Computed values

[LAK] Co1 Ni5 (No. 10) (remark: another spin order may be lower): total magnetic moment per formula unit = 5.62 μB
[r2SCAN] PuAs (Fm-3m) (remark: other calculations of this phase find no net moment): total magnetic moment per formula unit = 5.0 μB
[HSE06] Ca1 F6 Mg2 (No. 162): total magnetic moment per formula unit = 0.00 μB
[PBE] Cr2 Se1 Te1 (No. 99) (remark: another spin order may be lower): total magnetic moment per formula unit = 0.55 μB
[r2SCAN] Cr1 N3 Nd2 (No. 71) (remark: 4f moments left out): total magnetic moment per formula unit = 0.00 μB
[r2SCAN] MgZr3N4 (I4/mmm): total magnetic moment per formula unit = 0.00 μB
[MS1] Hf1 Ni4 Ru1 (No. 216): total magnetic moment per formula unit = 2.11 μB
[r²SCAN+rVV10] ScInSe3 (P2/c): total magnetic moment per formula unit = 0.00 μB
[r²SCAN+rVV10] RbBeSb (P63/mmc): total magnetic moment per formula unit = 0.00 μB
[LDA] B2 Co1 Fe1 Ni2 (No. 42): total magnetic moment per formula unit = 1.98 μB
[r²SCAN+rVV10] BiRhTe (P3m1): total magnetic moment per formula unit = 0.00 μB
[r2SCAN] Fe1 Ni1 Pt2 (No. 123): total magnetic moment per formula unit = 5.11 μB
[r²SCAN+rVV10] At6 Cs2 Cu1 Ga1 (No. 8): total magnetic moment per formula unit = 0.00 μB
[r²SCAN+rVV10] Cd2ZnTe2Se (Cmc21): total magnetic moment per formula unit = 0.00 μB
[r²SCAN+U+rVV10] BiNi2AlO6 (Pnma): total magnetic moment per formula unit = 0.00 μB
[r2SCAN] Co3 Mn1 (No. 194): total magnetic moment per formula unit = 8.95 μB